Calculated properties

monoclinic HfO2 (space group P21/c), La on Hf's site next to Nb on Hf's site; HSE06 (remark: the host may rearrange around La_Hf(+2)); binding energy (positive if they attract) (Fermi level at the host's own trapped hole's level) 0.01 eV
β-Ga$_{2}$O$_{3}$ (space group C2/m), Ga-site Ca neighboring Ga-site Li; HSE06 (remark: the host may rearrange around Ca_Ga–Li_Ga(+1)); binding energy (positive if they attract) (Ca_Ga(0) + Li_Ga(+1) → Ca_Ga–Li_Ga(+1)) 1.59 eV